Simulation summary

According to SCAN, cubic BaFeO3 (Pm-3m) has a net magnetic moment of 4.00 μB per formula unit.